DFT results

Cd3SeTe2 (No. 156)
functional: PBEsol
unit-cell volume (Z = 1): 193.7 Å³

La2Ru2Cl (P-6m2)
functional: r²SCAN+rVV10
unit-cell volume: 130.3 Å³
number of formula units Z: 1

intermetallic Pd2Pt3 (No. 139)
functional: r²SCAN
unit-cell volume: 151.4 Å³
number of formula units Z: 2
volume per atom: 15.14 Å³

intermetallic Pd7PtSn (No. 42)
functional: PBEsol
unit-cell volume (36 atoms): 542.1 Å³

TiBe16Si15As32 (No. 82)
functional: HSEsol
unit-cell volume: 2383 Å³
number of atoms in the cell: 128
volume per atom: 18.62 Å³

Hf3N3SeCl (No. 166)
functional: r²SCAN+rVV10
unit-cell volume (hexagonal axes): 749.3 Å³
number of atoms in the cell: 48
volume per atom: 15.61 Å³

Cd2SnO4 (cadmium tin oxide) (No. 12)
functional: MACE-MPA-0 (machine-learned potential)
unit-cell volume (14 atoms): 195.8 Å³
volume per atom: 13.99 Å³

Sr2Ag(PO4)2 (C2/m)
functional: r²SCAN
unit-cell volume: 386.1 Å³
number of atoms in the cell: 26

LaWN3 (lanthanum tungsten nitride) (No. 63)
functional: r²SCAN
unit-cell volume (20 atoms): 306.3 Å³

Hf4Te3SeH4I4 (No. 160)
functional: r²SCAN+D3(BJ)
unit-cell volume (hexagonal axes, 48 atoms): 1067 Å³
volume per atom: 22.23 Å³

BiNiO2F (No. 9)
functional: r²SCAN+rVV10
unit-cell volume (20 atoms): 254.8 Å³

Ge3Si (P3m1)
functional: GFN1-xTB (tight binding)
unit-cell volume: 94.90 Å³
number of formula units Z: 1

MoNi10B3 (molybdenum nickel boride) (No. 225)
functional: r²SCAN
unit-cell volume (Z = 8): 1113 Å³
volume per atom: 9.940 Å³

HfSiTe (No. 129)
functional: vdW-DF-cx
unit-cell volume: 130.4 Å³
number of formula units Z: 2

Hf4C2SbTe (P-6m2)
functional: r²SCAN
unit-cell volume: 139.7 Å³
number of formula units Z: 1
volume per atom: 17.46 Å³

C14 Laves phase TiFe2 (No. 194)
functional: r²SCAN
unit-cell volume (12 atoms): 159.6 Å³

double perovskite Ba2NiWO6
functional: PBEsol
unit-cell volume: 513.7 Å³
number of formula units Z: 4

antifluorite K2Te
functional: r²SCAN+rVV10
unit-cell volume (12 atoms): 535.3 Å³
volume per atom: 44.61 Å³

BaGa5 (P6/mmm)
functional: PBEsol
unit-cell volume (Z = 1): 130.2 Å³

MgZn3S3Se (No. 6)
functional: PBE
unit-cell volume: 174.1 Å³
number of atoms in the cell: 8

NiZn2As2Br2 (No. 164)
functional: r²SCAN+rVV10
unit-cell volume: 153.1 Å³
number of atoms in the cell: 7
volume per atom: 21.87 Å³

CaGa4(OH)2S4 (No. 164)
functional: HSE06+D3
unit-cell volume (Z = 1): 223.2 Å³

CuSb2 (copper antimonide) (No. 58)
functional: SevenNet-0 (machine-learned potential)
remark: doubtful: it relaxed to a cell whose proportions differ from the given one's by over 8%
unit-cell volume (6 atoms): 138.5 Å³

Pd7Sb (palladium antimonide) (No. 225)
functional: HSEsol
unit-cell volume (Z = 4): 479.0 Å³
volume per atom: 14.97 Å³

Al4Se4BrClI2 (No. 1)
functional: rVV10
unit-cell volume: 362.3 Å³
number of formula units Z: 1
volume per atom: 30.19 Å³

CdHgS2 (cadmium mercury sulfide) (No. 46)
functional: AM05
unit-cell volume: 799.8 Å³
number of formula units Z: 8

intermetallic FeAl3 (No. 194)
functional: PBEsol
unit-cell volume (8 atoms): 111.3 Å³

CaHfGeO5 (No. 15)
functional: PBEsol
unit-cell volume (Z = 4): 422.2 Å³

Au5ZnSi (gold zinc silicide) (No. 123)
functional: r²SCAN
unit-cell volume (7 atoms): 119.8 Å³
volume per atom: 17.12 Å³

Pt4PbP (platinum lead phosphide) (No. 129)
functional: r²SCAN
unit-cell volume: 208.6 Å³
number of formula units Z: 2

PbGe3 (lead germanide) (No. 122)
functional: PBEsol
unit-cell volume: 429.5 Å³
number of formula units Z: 4

MgSe2O6F2 (P-3)
functional: r²SCAN+rVV10
unit-cell volume: 156.6 Å³
number of atoms in the cell: 11